NiCoZr2 (P-1) | r²SCAN | imaginary part of the dielectric constant due to interband transitions at 3 eV: 17 | imaginary part of the dielectric constant due to interband transitions at 5 eV: 11
NiP4O11 (P21/c), (10-1) surface, ending in half a plane of O over half a plane of O, PO, P, PO, half a plane of O, 2 O, half a plane of O, 2 O, O, P, Ni, Ni, P, O, 2 O, 2 O, 2 O, 2 O, PO, P, PO, PO, P, PO, 2 O, 2 O, 2 O and 2 O | r2SCAN+U | site-projected magnetic moment of the outermost Ni atoms: 1.71 μB
AlSO4F (C2/c) | r²SCAN | F 2p orbital occupancy per atom: 5.7 | mean energy of the filled fluorine 2p states measured from the valence band edge: -3.99 eV
Ge7S2Se2Te3 (R-3m) | r²SCAN | E_f: -0.06 eV atom⁻¹
K3SnCO7P (P2_1/m) | r²SCAN | average Bader volume of K: 20.6 Å3 | average Bader volume of Sn: 25.1 Å3 | average Bader volume of C: 3.6 Å3 | average Bader volume of P: 2.8 Å3 | average Bader volume of O: 17.2 Å3
Ti3TaSiC2 (Cmcm) | WC (remark: doubtful: it includes the strain energy of another functional's geometry) | E_f: -0.87 eV atom⁻¹
CsSmC2O6 (C2/c), N substitutional on O, 8f position, fractional coordinates 0.09, 0.38, 0.1, synthesis conditions most favouring the defect | r2SCAN with HSE06 band edges | formation energy in the 0 charge state with the Fermi level at the valence band maximum: 2.82 eV | formation energy in the -1 charge state with the Fermi level at the valence band maximum: 5.55 eV
Ti2CoS4 (Fd-3m) | r²SCAN | average Bader volume of Co: 12.8 Å3 | average Bader volume of Ti: 9.5 Å3 | average Bader volume of S: 23.7 Å3
Al7Cr (Fm-3m) | r²SCAN | magnetization M: 0.44 μB per atom
BaWN3 (C2/m), electrons | r2SCAN + spin-orbit coupling (remark: The undoped crystal's own electrons and holes change the coefficient by 10 μV/K or more up to 10¹⁸ per cm³ at 900 K, and the second set's often at heavier doping and lower temperature too. Those values hang on the gap, and on giving electrons and holes the same relaxation time. r2SCAN usually makes a gap too narrow. HSE06 gives these bands a gap of 2.02 eV) | Seebeck coefficient (1e+18 cm⁻³ doping, 900 K): -707 μV/K | Seebeck coefficient (1e+19 cm⁻³ doping, 900 K): -578 μV/K | Seebeck coefficient (1e+20 cm⁻³ doping, 900 K): -380 μV/K | Seebeck coefficient (1e+21 cm⁻³ doping, 900 K): -182 μV/K
AlZn5Sc2 (Amm2) | r²SCAN | plasma energy ħω_p along a: 4.8 eV | Drude plasma frequency along b: 4.2 eV | c-axis plasma frequency: 4.9 eV
Ca2Rb3H4F3 (Immm) | HSE | computed band gap: 4.93 eV
FeV3Sb2P6O24 (P1) | HSE | size of the largest magnetic moment inside any iron atomic sphere: 3.97 μB | size of the largest magnetic moment inside any vanadium atomic sphere: 1.56 μB | size of the largest magnetic moment inside any oxygen atomic sphere: 0.11 μB
Sn2Eu5As6 (Pbam) | r2SCAN+rVV10 | magnetization M: 2.68 μB per atom
tetragonal YC2 (I4/mmm), W substituting for Y, 1 in 16 | r²SCAN | cell parameter a: 3.642 Å | lattice parameter c: 6.161 Å | mean distance between the dopant and its 10 nearest neighbours: 2.454 Å | volumetric strain based on volume per atom: -2.244 %
In4HgTe2Se (P2/m), (001) facet, terminated by half a plane of In, with TeSe beneath | r2SCAN+rVV10 | electron work function: 4.24 eV